{"formula": "CrPtF6", "sg": "P-1", "case": "spins alternating (010) planes", "xc": "HISS", "remark": "doubtful: it includes the strain energy of another functional's geometry", "energy difference ΔE relative to the ferromagnetically initialised solution [meV per Cr atom]": -1.01}
{"formula": "CrGaBr2F", "sg": "P4/mmm", "case": "no spin", "xc": "DFT (LDA)", "remark": "doubtful: it includes the strain energy of another functional's geometry", "energy difference ΔE relative to the ferromagnetically initialised solution [meV per Cr atom]": 1361}